Calculated properties

Compound; Space group; Method; Result
orthorhombic Sn6In2Cd; Immm, orthorhombic; DFT-PBEsol; conventional cell volume (Z = 2) 461.3 Å³
L12 Pt3Pd; -; EAM (force field); unit cell volume (4 atoms) 59.63 Å³